ZnAlP2N5 in Cm, #8, temperature: 300, grain: 20; r²SCAN; lattice thermal conductivity along the most conductive direction at 300 K (BTE, r2SCAN): 62.87 W/mK; isotropic average of the lattice thermal conductivity tensor at 300 K without isotopic disorder (phonon Boltzmann equation, r2SCAN meta-GGA): 46.09 W/mK; fractional four-phonon contribution to the inverse lifetime of heat-carrying phonons at 300 K from Boltzmann transport theory at the r2SCAN level: 3.1 %; Λ at κ_cum/κL = 0.5 (r2SCAN phonon BTE, 300 K): 185.0 nm; r2SCAN phonon thermal conductivity in the a direction at 300 K from Boltzmann transport theory: 34.60 W/mK; r2SCAN lattice thermal conductivity κL in the b direction at 300 K from the phonon Boltzmann equation: 62.87 W/mK